monoclinic InTaO4(010) covered by tetragonal Zr3GeO8(001)
functional: r²SCAN+rVV10 with HSE06 band edges
ΔE_v (Zr3GeO8 relative to InTaO4): 0.15 eV
ΔE_c (Zr3GeO8 relative to InTaO4): 0.50 eV

tetragonal FeGa3(111) covered by hexagonal WSe2(0001)
functional: r²SCAN+rVV10 with HSE06 band edges
ΔE_v (WSe2 relative to FeGa3): -0.53 eV
ΔE_c (WSe2 relative to FeGa3): -0.04 eV

rock-salt MgO(100) covered by B1 NaI(100)
functional: r²SCAN+rVV10 with HSE06 band edges
ΔE_v (NaI relative to MgO): 0.40 eV
ΔE_c (NaI relative to MgO): -1.83 eV

tetragonal CuAlS2(101) covered by tetragonal CuGaS2(101), fit 3
functional: r²SCAN+rVV10 with HSE06 band edges
remark: this method missed its lab check
ΔE_v (CuGaS2 relative to CuAlS2): 0.31 eV
ΔE_c (CuGaS2 relative to CuAlS2): -0.64 eV

tetragonal LaCuOS(102) covered by cubic ScF3(110)
functional: r²SCAN+rVV10 with HSE06 band edges
ΔE_v (ScF3 relative to LaCuOS): -5.64 eV
ΔE_c (ScF3 relative to LaCuOS): 0.30 eV

trigonal BaZnO2(0001) covered by cubic HfO2(111)
functional: r²SCAN+rVV10 with HSE06 band edges
ΔE_v (HfO2 relative to BaZnO2): -1.98 eV
ΔE_c (HfO2 relative to BaZnO2): -0.53 eV

cubic MgAl2O4(110) covered by cubic SrN2O6(110), fit 2
functional: r²SCAN+rVV10 with HSE06 band edges
ΔE_v (SrN2O6 relative to MgAl2O4): -0.885 eV
ΔE_c (SrN2O6 relative to MgAl2O4): -2.37 eV

hexagonal MoSe2(0001) covered by cubic YN(100)
functional: r²SCAN+rVV10 with HSE06 band edges
ΔE_v (YN relative to MoSe2): 0.776 eV
ΔE_c (YN relative to MoSe2): 0.439 eV

tetragonal SnO2(100) covered by cubic Xe(100)
functional: r²SCAN+rVV10 with HSE06 band edges
ΔE_v (Xe relative to SnO2): 1.11 eV
ΔE_c (Xe relative to SnO2): 5.22 eV

tetragonal SrHBr(001) covered by tetragonal AuI(001)
functional: r²SCAN+rVV10 with HSE06 band edges
ΔE_v (AuI relative to SrHBr): 1.25 eV
ΔE_c (AuI relative to SrHBr): -1.42 eV

cubic Rb2TeCl6(111) covered by hexagonal CdSe(10-10)
functional: r²SCAN+rVV10 with HSE06 band edges
ΔE_v (CdSe relative to Rb2TeCl6): 1.28 eV
ΔE_c (CdSe relative to Rb2TeCl6): -0.342 eV

tetragonal SnF4(001) covered by tetragonal BaTiO3(100)
functional: r²SCAN+rVV10 with HSE06 band edges
ΔE_v (BaTiO3 relative to SnF4): 4.35 eV
ΔE_c (BaTiO3 relative to SnF4): 2.09 eV

rock-salt NdN(100) covered by monoclinic SrSiO3(11-1)
functional: r²SCAN+rVV10 with HSE06 band edges
remark: 4f levels left out
ΔE_v (SrSiO3 relative to NdN): -4.29 eV
ΔE_c (SrSiO3 relative to NdN): 1.67 eV

tetragonal Si3Ge(112) [diamond structure (110)] covered by cubic GaP(110), fit 3
functional: r²SCAN+rVV10 with HSE06 band edges
remark: this method missed its lab check
ΔE_v (GaP relative to Si3Ge): -0.65 eV
ΔE_c (GaP relative to Si3Ge): 0.74 eV

tetragonal BaSrTi2O6(110) [perovskite (100)] covered by tetragonal LiOH(001)
functional: r²SCAN+rVV10 with HSE06 band edges
ΔE_v (LiOH relative to BaSrTi2O6): -1.09 eV
ΔE_c (LiOH relative to BaSrTi2O6): 1.79 eV

monoclinic PbTi3O7(100) covered by cubic InAs(110)
functional: r²SCAN+rVV10 with HSE06 band edges
ΔE_v (InAs relative to PbTi3O7): 1.58 eV
ΔE_c (InAs relative to PbTi3O7): -1.41 eV